First-principles data

Mo₄Nb₃Ti₂ [I4/mmm, #139] by r²SCAN → atomic volume 16 Å3/atom